With DFT-r2SCAN, we obtain for B1 strontium telluride a mass per unit volume of 4.74 g/cm³ and an E_coh of 4.07 eV/atom. Experiment gives SrTe (Fm-3m) a density of 4.83 g/cm³ (rock-salt) and a cohesive energy of 660 kJ/mol, or 3.42 eV per atom (heats of formation). With r²SCAN+rVV10, we obtain for tetragonal KNiBrCl2 (space group P4/mmm, tetragonal) a mass per unit volume of 3.58 g/cm³, an energy above the convex hull of competing phases of 50 meV/atom and an E_coh of 3.41 eV/atom. With DFT-r2SCAN, we obtain for tetragonal LaTiAsH (space group P4/nmm, tetragonal) a mass per unit volume of 6.03 g/cm³, an E_coh of 4.55 eV/atom and an electronic density of states at the Fermi level N(EF) of 0.424 per eV per atom. Calculations on CeYb4O5 (space group R-3m) with r²SCAN+U yield a mass per unit volume of 10.74 g/cm³, an energy above the convex hull of competing phases of -2 meV/atom and an electronic density of states at the Fermi level N(EF) of 0.77 per eV per atom. With DFT-r2SCAN, we obtain for tetragonal ScPd2 (space group I4/mmm, tetragonal) a mass per unit volume of 8.55 g/cm³, an E_coh of 4.88 eV/atom and an electronic density of states at the Fermi level N(EF) of 0.587 per eV per atom. Calculations on K2CrTe2 (space group C2/m) with r²SCAN+rVV10 yield a mass per unit volume of 3.61 g/cm³, an energy above the convex hull of competing phases of 47 meV/atom, an E_coh of 2.99 eV/atom and an electronic density of states at the Fermi level N(EF) of 0.14 per eV per atom. Calculations on monoclinic Li11Ge2Si2 (space group C2/m, monoclinic) with r²SCAN+rVV10 yield a mass per unit volume of 2.08 g/cm³, an E_coh of 2.62 eV/atom and an electronic density of states at the Fermi level N(EF) of 0.202 per eV per atom. Calculations on monoclinic La2NbReN6 (space group Pc, monoclinic) with r²SCAN+rVV10 yield a mass per unit volume of 8.17 g/cm³, an energy above the convex hull of competing phases of -26 meV/atom and an E_coh of 6.44 eV/atom.